| Crystal | Symmetry | System | Theory | Remark | Result | lab value |
|---|---|---|---|---|---|---|
| C8H20AlNO | P-1 | - | r2SCAN+rVV10 | - | hull distance 201 meV/atom; atomisation energy per atom 4.10 eV per atom; D_calc 1.14 g/cm^3 | - |
| HfRhCoGa | F-43m, No. 216 | +3.6% shear strain between [110] and [001] | DFT-r2SCAN | - | magnetic moment 0.25 μB/atom | - |
| As15Te2S16Br15 | P1, No. 1 | - | DFT-r2SCAN | - | ε∞ (r2SCAN) 7.37 | - |
| C6H4F8N2O6 | P-1, No. 2 | - | GW (G0W0@HSE06) | - | theoretical band-gap energy 9.63 eV | - |
| Pt2Ge(10-10) (P-62m) covered by SrPd5(10-10) (P6/mmm) | - | - | r2SCAN+rVV10 | - | work of interfacial separation 3.17 J m-2; shortest film–substrate distance 2.34 Å; interfacial contact potential 0.19 eV | - |
| Ag16Cu8TcP7Se32 | P1 | - | DFT-r2SCAN | - | atomic volume 22.9 Å³/atom | - |
| Mo2NiP | C2/m, No. 12 | - | DFT-r2SCAN | - | formation energy from the elements -0.42 eV per atom | - |
| C20H32CdN4O6S2(110) surface | P-1, No. 2 | top layer OH2, then OH2 and CH | r2SCAN+rVV10 | - | mean tensile surface stress (τ11 + τ22)/2 0.1 N/m | - |
| Fe3Pd2 | P4/mmm, No. 123 | - | DFT-r2SCAN | - | formation energy from the elements -0.10 eV per atom | - |
| Ca2NbWO6 | P21/c, No. 14 | - | r2SCAN+U | - | vibrational contribution to the free energy at 50 K 61 meV/atom; vibrational contribution to the free energy at 100 K 60 meV/atom; vibrational contribution to the free energy at 200 K 51 meV/atom; vibrational contribution to the free energy at 298 K 34 meV/atom; vibrational contribution to the free energy at 600 K -56 meV/atom; vibrational contribution to the free energy at 1000 K -230 meV/atom | - |
| Ca3RhZn8 | R3m, No. 160 | - | DFT-r2SCAN | - | reflectance at a wavelength of 450 nm 57 %; reflectance at a wavelength of 550 nm 61 %; reflectance at a wavelength of 633 nm 61 %; reflectance at a wavelength of 650 nm 60 % | - |
| Ca2MgAg4Cd3 | P-4m2, No. 115 | - | DFT-PBEsol | - | bulk modulus B 57 GPa | - |
| ZrCu2Zn | Fm-3m, No. 225 | - | DFT-r2SCAN | - | formation energy from the elements -0.25 eV per atom | - |
| Hf2ZrP | Cmcm | - | DFT-r2SCAN | - | interband ε2 at 3 eV 16; interband ε2 at 5 eV 10 | - |
| La2BiO2(103) (I4/mmm) covered by NbIr(110) (P4/mmm) | - | - | r2SCAN+rVV10 | - | work of interfacial separation 2.34 J m-2; shortest film–substrate distance 2.00 Å; interfacial contact potential 0.85 eV | - |
| Ag2ZnSnTeS3 | Cm, No. 8 | - | HSE06+SOC | - | undoped Seebeck coefficient at 600 K in the density-of-states scattering model -719 μV/K; undoped Seebeck coefficient at 900 K in the density-of-states scattering model -467 μV/K | - |
| CaNb4O6 | P4/mmm, No. 123 | - | DFT-r2SCAN | - | atomic volume 12.6 Å³/atom | - |
| ZnIn2SnP4 | I-42m, No. 121 | - | DFT-r2SCAN | without LO-TO splitting | top zone-centre optical mode 354 1/cm | - |
| CeRu2CP | Cmcm, No. 63 | - | DFT-r2SCAN | - | largest sphere-integrated spin magnetic moment 0.66 μ_B | - |
| rock-salt AgF | Fm-3m, No. 225 | - | r2SCAN+D3 | the same as without the splitting, since it is a metal in r²SCAN+D3 | highest vibrational frequency at Γ including longitudinal-transverse optical splitting 202 1/cm | zone-centre LO phonon 9.6 THz (NaCl structure) |
| Mg2TiO3 | Immm, No. 71 | u: 6.5, double counting: following, bands: pbesol, kelvin: 600 | PBEsol+DMFT at 600 K with U = 6.5 eV, paramagnetic | - | theoretical paramagnetic-phase band gap from dynamical mean-field theory 1.0 eV; maximum persistent local magnetic moment along one axis in the paramagnetic state (DMFT) 1.90 μ_B; largest equal-time local moment along one axis in DMFT 2.03 μ_B | - |
| C7H4F2Se | P21/m, No. 11 | - | DD-RSH-CAM | - | theoretical lowest direct band-gap energy E_dir 3.082 eV | - |
| Ti2GaC MAX phase | P63/mmc, No. 194 | Si_C, 25% Si | DFT-PBEsol | - | DOS within ~0.4 eV of EF 0.547 states/eV per atom | - |
| CaHf4N5 | R-3m | - | DFT-r2SCAN | - | elastic tensor component C11 449 GPa; elastic tensor component C12 131 GPa; elastic tensor component C13 131 GPa; elastic tensor component C33 431 GPa; elastic tensor component C44 165 GPa; elastic tensor component C14 28.0 GPa | - |
| MoVPt2Se8 | P2, No. 3 | free-standing 2D crystal, 2 layers | DFT-r2SCAN | - | maximum spin magnetic moment on a single atom 0.629 μ_B | - |
| Ra2Cu(PO4)2 | C2/m | - | DFT-r2SCAN | - | hull distance 0.0 meV/atom; atomisation energy per atom 5.43 eV per atom; D_calc 5.30 g/cm^3; formation enthalpy with spin-orbit coupling -2.631 eV per atom | - |
| ZrPd2Bi | P4/mmm, No. 123 | - | DFT-r2SCAN | - | ε1 at 633 nm 2.7; optical dielectric constant (imaginary part, 633 nm) 19 | - |
| BaSr3Nb4O12 | P4/mmm, No. 123 | - | DFT-r2SCAN | - | interband ε2 at 3 eV 0.67; interband ε2 at 5 eV 1.5 | - |
| GaBPAs | R3m | neutral P vacancy, under -1.2% of biaxial strain in the (0001) plane (on the ordered crystal's own axes), 28-atom cell, from the pure elements | PET-OMat-S (machine-learned potential) | - | ΔEf 1.34 eV | - |
| Cs2HfF6 | P-3m1, No. 164 | Sr_Cs | DFT-HSE06 | further charges may be stable | trap level Et − Ev (+1/0) 8.85 eV; trap depth Ec − Et (+1/0) 0.72 eV | - |
| YHfGe4 | Amm2, No. 38 | - | DFT-r2SCAN | - | reflectance at a wavelength of 450 nm 50 %; reflectance at a wavelength of 550 nm 52 %; reflectance at a wavelength of 633 nm 56 %; reflectance at a wavelength of 650 nm 57 % | - |
| Li3Mn2O5 | P-1, No. 2 | - | r2SCAN+U | - | theoretical min. direct gap 1.56 eV | - |